Simulation summary

- RbBi2Br7 (rubidium bismuth bromide) (P-1), point defect H_i: the study of a defect (r2SCAN+rVV10, against HSE06's band edges) E_f(H_i⁺, EF = E_VBM) -0.65 eV, mid-gap defect formation energy in the most favourable chemical-potential limit 1.20 eV
- CsErZnSe3 (cesium erbium zinc selenide) (Cmcm), point defect H_i: the study of a defect (r2SCAN+rVV10, against HSE06's band edges) E_f(H_i⁺, EF = E_VBM) 0.58 eV, mid-gap defect formation energy in the most favourable chemical-potential limit 2.11 eV